We ran r²SCAN on monoclinic Na₂VO₂(PO₄) (P2₁/c) and found that its nearest neighbours (P–O) is 1.50 Å, its nearest neighbours (V–O) is 1.62 Å and its nearest neighbours (Na–O) is 2.28 Å.
When a (312)-oriented surface of cubic Ti-Ir-Ga compound Ti₆IrGa (Pm-3) is calculated with DFT-LDA, the work function is 3.90 eV.
When tetragonal potassium thallium cadmium fluoride K₂TlCd₂F₇ (I4/mmm) is calculated with r²SCAN, the electrons per atom (filled shells, K 3p) is 6.0, the band centre from the valence band top (filled shells, K 3p) is -10.79 eV, the electrons per atom (filled shells, Tl 6s) is 1.9, the band centre from the valence band top (filled shells, Tl 6s) is -2.15 eV, the electrons per atom (filled shells, Tl 6p) is 0.4 and the band centre from the valence band top (filled shells, Tl 6p) is -2.48 eV.
We ran r2SCAN+U on Cu2PaF8 (Fmm2) and found that its mean Bader charge (Cu) is 1.19 e, its mean Bader charge (Pa) is 3.29 e and its mean Bader charge (F) is -0.71 e.
When monoclinic Y₂Si₃N₆ (C2/m) is calculated with SG4, the hole mass (harmonic mean over directions) is 1.063 m_e.
We ran r2SCAN+U on Fe9Ti7O24 (P1) and found that its bulk modulus is 185 GPa.
We ran r2SCAN+U on trigonal thallium zinc manganese fluoride Tl₃Zn₂MnF₉ (P-3m1) and found that its volume is 14.4 Å³/atom.
We ran r2SCAN and HSE06 on hexagonal CmCl₃ (P6₃/m) and found that its highest polar longitudinal frequency is 231 cm-1.
We ran MS1 on a neutral Ga-on-Al antisite (site 2 of 6) in ScGaAl6N8 (Pm) (32-atom cell, from the pure elements) (remark: doubtful: it includes the strain energy of another functional's geometry) and found that its formation energy is 2.04 eV.
We ran r²SCAN on tetragonal Ba-Zn-In-Al compound Ba₂Zn₄InAl₃ (P-4m2) and found that its shear modulus is 32.3 GPa, its Young's modulus is 80.2 GPa, its Poisson ratio is 0.24, its density is 5.23 g/cm³, its hydrostatic bulk modulus is 51.2 GPa and its universal anisotropy index is 0.31.
We ran r²SCAN on tetragonal potassium palladium hydride K₂PdH₄ (I4/mmm) and found that its gap slope with pressure is 48.4 meV/GPa, its calculated gap slope with log volume is -0.79 eV, its calculated least direct gap slope with log volume is -0.80 eV and its hydrostatic bulk modulus is 16.2 GPa.
When the V(Si) defect in tetragonal AgCuCdSiTe₄ (I-4) is calculated with r2SCAN+rVV10 with HSE06 band edges, the unpaired electrons (charge +2) is 0.00, the unpaired electrons (charge 0) is 0.00, the unpaired electrons (charge -1) is 1 and the unpaired electrons (charge -2) is 2.